cubic NbVW2 [No. 225]; r2SCAN meta-GGA; lowest Γ-point phonon frequency excluding acoustic modes (imaginary reported as negative): 154.4 cm-1; mean linear expansion coefficient α at room temperature: 5.799 ×10⁻⁶ K⁻¹; macroscopic Grüneisen parameter at room temperature: 1.725; C_p(300 K): 95.60 J/(mol K); entropy at 298.15 K: 122.60 J/(mol K)